Computed values

r2SCAN meta-GGA predicts that Sr2Ag2IrO6 in C2/m, #12 has a TN of 28 K, a mean-field estimate of the ordering temperature of 56 K, a Curie-Weiss temperature θCW of -72 K, a bandwidth of spin-wave excitations of 11 meV and a maximum magnon velocity of 7.8 km s⁻¹.
r2SCAN meta-GGA predicts that Ba2SrOsO6 in I4/m, #87 has a TN of 61 K, a mean-field estimate of the ordering temperature of 79 K and a bandwidth of spin-wave excitations of 31 meV.
r²SCAN+U+rVV10 gives V2Cl3F in C2/m, #12 a TN of 49 K, a mean-field estimate of the ordering temperature of 188 K and a Curie-Weiss temperature θCW of -303 K.
r²SCAN+U predicts that Na2NiAlF7 weberite has a TN of 7.8 K, a mean-field estimate of the ordering temperature of 14 K, a Curie-Weiss temperature θCW of -14 K, a bandwidth of spin-wave excitations of 3.8 meV, a maximum magnon velocity of 1.8 km s⁻¹ and a minimum magnon velocity v_min of 0.94 km s⁻¹. When Na2NiAlF7 (Imma) is measured, the Néel temperature is 18 K (weberite) and the Curie-Weiss temperature is -25 K (powder).
r2SCAN meta-GGA gives Ca2CuFeO3S in P4/nmm, #129 a TN of 459 K, a mean-field estimate of the ordering temperature of 1080 K, a Curie-Weiss temperature θCW of -1120 K, a bandwidth of spin-wave excitations of 120 meV and a maximum magnon velocity of 49 km s⁻¹.
r²SCAN+U predicts that K2NiF4-type dirubidium manganese tetrafluoride has a TN of 33 K, a mean-field estimate of the ordering temperature of 81 K, a Curie-Weiss temperature θCW of -84 K, a bandwidth of spin-wave excitations of 8.3 meV and a maximum magnon velocity of 3.8 km s⁻¹. In experiments on it, the Néel temperature is 38.5 K.
r²SCAN+U+rVV10 predicts that CrGe2F6 in C2/c has a TN of 1.5 K, a mean-field estimate of the ordering temperature of 3.5 K, a Curie-Weiss temperature θCW of -3.9 K, a bandwidth of spin-wave excitations of 0.45 meV, a maximum magnon velocity of 0.18 km s⁻¹ and a minimum magnon velocity v_min of 0.11 km s⁻¹.
r²SCAN+U+rVV10 gives MnGa2I2Br6 in C2/m a TN of 2.3 K, a mean-field estimate of the ordering temperature of 3.2 K, a Curie-Weiss temperature θCW of -3.4 K, a bandwidth of spin-wave excitations of 0.34 meV, a maximum magnon velocity of 0.29 km s⁻¹ and a minimum magnon velocity v_min of 0.16 km s⁻¹.